First-principles data

According to r²SCAN, AgMg2GaS4 (I-42m) has a main component V_zz of the EFG tensor at Ga of -0.69 ×10²¹ V/m², a quadrupole asymmetry parameter for gallium of 0.00, an absolute value of the nuclear quadrupole coupling constant of gallium of 2.87 MHz, a highest pure quadrupole resonance frequency of gallium of 1.44 MHz, a main component V_zz of the EFG tensor at S of 7.56 ×10²¹ V/m² and a quadrupole asymmetry parameter for sulfur of 0.08.